Calculated properties

scandium trifluoride (space group P6322) by DD-r2SCANH → calculated band gap E_g 12.70 eV
Mg2TcN3 (space group P-1) by HSE06 → calculated band gap E_g 1.89 eV
Fr2NaFeF6 (space group Fm-3m) by HSE06 → calculated band gap E_g 5.33 eV
TaAu5 (space group C2/m), at 9 GPa by HSE06 → calculated band gap E_g 0.00 eV